Computed values

Q: What does LDA give for Ta3CrAl2C2 (P3m1)?
A: The density of states within about 0.2 eV of the Fermi level is 0.393 states/eV per atom.

Task: estimate the LDA result for ScCd2 (P6/mmm, no. 191).
Answer: lowest optical phonon at the zone centre (negative if imaginary) 63.21 cm⁻¹

Q: What does r²SCAN give for NdNbO4 (C2/c)?
A: The field gradient Vzz (Nb) is -10.4 ×10²¹ V/m², the field gradient's asymmetry (Nb) is 0.35, the quadrupole coupling size (Nb) is 80.4 MHz and the highest NQR line (Nb) is 13.3 MHz.

Q: What does r2SCAN+rVV10 give for ordered W0.25Mo0.75Se0.5S1.5 (P-6m2, no. 187) (at a temperature of 600 K)?
A: The median free path (heat carriers) is 92 nm, the median speed (heat carriers) is 3.2 km/s and the median lifetime (heat carriers) is 21 ps.

Task: estimate the r2SCAN+rVV10 result for K2Cu2CrTe4 (C2/m, no. 12).
Answer: electrons per atom (filled shells, K 3p) 6.0, band centre from the Fermi level (filled shells, K 3p) -14.42 eV, electrons per atom (filled shells, Cu 3d) 9.8, band centre from the Fermi level (filled shells, Cu 3d) -2.48 eV, electrons per atom (filled shells, Cr 3d) 4.8 and band centre from the Fermi level (filled shells, Cr 3d) -2.10 eV

Task: estimate the HSE06 result for Rb5AuI4 (I4/mmm, no. 139) (fixed Cs5AuI4 cell).
Answer: calculated smallest direct gap 3.495 eV

Task: estimate the r²SCAN result for thallium triborate (C2/c, no. 15).
Answer: mean Bader charge (Tl) 0.82 e, mean Bader charge (B) 2.44 e and mean Bader charge (O) -1.63 e

Q: What does r²SCAN give for iridium-193 Mössbauer spectra of Co3IrSb12 (R-3, no. 148)?
A: The isomer shift against Ir metal (Ir) is -0.31 mm/s.

Task: estimate the HSE06 + spin-orbit coupling result for electrons in Mg2Si2As3P (C2).
Answer: highest power factor over relaxation time (300 K) 5.4 ×10¹⁰ W/(m K² s), highest power factor over relaxation time (600 K) 19 ×10¹⁰ W/(m K² s) and highest power factor over relaxation time (900 K) 40 ×10¹⁰ W/(m K² s)

Q: What does PBEsol give for Nb2WO8 (Cm)?
A: The lowest optical phonon at the zone centre (negative if imaginary) is -131.3 cm⁻¹, the mean electronic relative permittivity is 5.676 and the long-wavelength refractive index (mean over directions) is 2.382.

Task: estimate the r²SCAN result for BaZn2Si2O7 (Cmcm, no. 63) (at a temperature of 300 K).
Answer: lattice thermal conductivity within one 100 nm grain (a) 2.4 W/(m K), lattice thermal conductivity within one 100 nm grain (b) 1.4 W/(m K) and lattice thermal conductivity within one 100 nm grain (c) 2.3 W/(m K)

Task: estimate the r²SCAN result for Na2Cd3(P2O7)2 (P-1).
Answer: highest polar longitudinal frequency 1243 cm-1

Q: What does HSE06 give for Rb2CaMgF6 (Fm-3m, no. 225) (at 4.5 GPa)?
A: The calculated smallest direct gap is 9.553 eV.

Task: estimate the r²SCAN result for Zr5Sn2Ge2 (Cmce).
Answer: permittivity at 633 nm (ε1) 4.8 and permittivity at 633 nm (ε2) 16

Task: estimate the a dielectric-dependent hybrid + spin-orbit coupling result for β-Al0.5In0.5GaO3/β-(In0.125Ga0.875)2O3 grown on β-Ga2O3(010) (remark: this method failed a lab check: barrier for holes).
Answer: hole barrier from the first layer into the second 0.257 eV

Q: What does r²SCAN give for Zn2WO5 (C2221, no. 20)?
A: The density is 7.05 g/cm³, the energy above competing phases is 75 meV/atom and the cohesive energy is 5.08 eV/atom.